monoclinic IrZnB (iridium zinc boride) (P2<sub>1</sub>/m) by DFT (r2SCAN) -> states at the Fermi level per eV per atom of its element (Ir 5d) 0.54, states at the Fermi level per eV per atom of its element (Zn 3d) 0.017, states at the Fermi level per eV per atom of its element (B 2p) 0.21